NiAuZn₂ (space group No. 139) by DFT-r2SCAN → bulk modulus B 154 GPa
Zr₂Ta₂C₃ (space group No. 166) by DFT-r2SCAN → bulk modulus B 244 GPa
PbSc₂RuO₆ (space group No. 146) by MACE-MPA-0 (machine-learned potential) → bulk modulus B 125 GPa
Al₃CrO₆ (space group No. 146) by r²SCAN+U → bulk modulus B 250 GPa
B1 PbTe by r²SCAN+rVV10 → bulk modulus B 45 GPa; vs expt.: bulk modulus = 38.9 GPa (6-coordinated)
In₃SnO₆ (space group No. 2) by r²SCAN+rVV10 → bulk modulus B 152 GPa
CaWO₄ (space group No. 88) by BLYP → bulk modulus B 69 GPa; vs expt.: bulk modulus = 78 GPa
FePt₆Cu₅ (space group No. 71) by DFT-r2SCAN → bulk modulus B 216 GPa
YbCu₄Ga₈ (space group No. 139) by DFT-r2SCAN → bulk modulus B 97 GPa
GdCu₃Fe₄O₁₂ (space group No. 204) by r²SCAN+U → bulk modulus B 210 GPa
Hf2Fe3Ir (space group P63/mmc) by DFT-r2SCAN → bulk modulus B 181 GPa
NaLiLaScTe4 (space group P2/m) by DFT-PBEsol → bulk modulus B 34 GPa
ZnSiO₃ (space group No. 167) by MACE-MPA-0 (machine-learned potential) → bulk modulus B 230 GPa; vs expt.: ZnSiO3 (ilmenite): bulk modulus = 216 GPa (K' assumed 4, static compression XRD)
B2 RuGa by r²SCAN+rVV10 → bulk modulus B 234 GPa
Ag₄Pd₂GaAl (space group No. 187) by SevenNet-l3i5 (machine-learned potential) → bulk modulus B 105 GPa
Ba₂Zn₂As₂O (space group No. 12) by DFT-r2SCAN → bulk modulus B 56 GPa
LaFe₂In (space group No. 51) by DFT-r2SCAN → bulk modulus B 68 GPa
Co₂AgCu (space group No. 8) by SevenNet-l3i5 (machine-learned potential) → bulk modulus B 153 GPa
CNS₂F₅ (space group No. 2) by r²SCAN+rVV10 → bulk modulus B 11 GPa
In₅AlAs₃Bi₃ (space group No. 156) by DFT-PBEsol → bulk modulus B 45 GPa
FeNi₄Cu₃ (space group No. 139) by DFT-r2SCAN → bulk modulus B 193 GPa
Ba₂NiO₃ (space group No. 71) by DFT-r2SCAN → bulk modulus B 100 GPa
Gd₂RuO₆ (space group No. 15) by DFT-r2SCAN → bulk modulus B 126 GPa
Zr2InGa2 (space group P4/mbm) by DFT-r2SCAN → bulk modulus B 115 GPa